Calculated properties

Sr3Cu2Sc2O5S2 (space group I4/mmm) by r2SCANh → calculated band gap 3.0 eV [measured: band gap 3.14 eV (undoped)]
TiZrHfS6 (space group No. 8), freestanding sheet, 2-layer by r2SCAN+rVV10 → calculated band gap 0.9 eV
Sc$_{3}$YC$_{2}$S$_{2}$ (space group P3m1, trigonal) by HSE → calculated band gap 0.5 eV
Bi$_{2}$In$_{4}$Sr (space group C2/m, monoclinic), in the BaIn$_{4}$Bi$_{2}$ lattice by HSE → calculated band gap 0.0 eV
skutterudite Fe$_{4}$CaP$_{12}$ by r²SCAN → calculated band gap 0.0 eV
ReYRa$_{2}$O$_{6}$ (space group Fm$\bar{3}$m, cubic) by HSE → calculated band gap 0.8 eV
beta-cristobalite SiO$_{2}$ (space group I$\bar{4}$2d, tetragonal), +3% biaxial strain parallel to (110) by HSE → calculated band gap 7.3 eV [measured: unstrained SiO2 (amorphous): band gap 8.9 eV (approximate)]
stannite-type SnZnAg$_{2}$S$_{4}$, +0.5% biaxial strain parallel to (110) by LDA (remark: doubtful: the gap is so narrow that the bands may be crossed or inverted) → calculated band gap 0.0 eV
Mo$_{2}$MgO$_{6}$ (space group P2$_{1}$/c, monoclinic) by HSE → calculated band gap 1.1 eV
FeSnOS (space group P4/nmm) by HSE → calculated band gap 0.7 eV
FeOF (space group P21/m) by r2SCAN+U+rVV10 → calculated band gap 2.3 eV
CuAu-ordered Ga2SbAs (space group P-4m2) by HSE → calculated band gap 0.7 eV [measured: GaAs0.5Sb0.5 (alloy, F-43m): band gap 0.81 eV]
HfS3 (space group P21/m), +1% uniaxial strain along [100] by HSE06+D3 → calculated band gap 1.9 eV [measured: unstrained HfS3 (ZrSe3 type, P21/m): optical gap 1.95 eV (diffuse reflectance spectroscopy)]
CdAsP (space group Pna2$_{1}$, orthorhombic) by HSEsol → calculated band gap 1.8 eV
SnScLa$_{14}$ (space group P4/mmm, tetragonal) by r²SCAN → calculated band gap 0.0 eV
C$_{15}$H$_{10}$ClNOS$_{2}$ (space group P$\bar{1}$, triclinic) by HSE → calculated band gap 3.4 eV